## LaCuSe2 [P21/c], interstitial Cu
HSE results
transition level above valence band (+1/0): 1.71 eV
transition level below conduction band (+1/0): 0.02 eV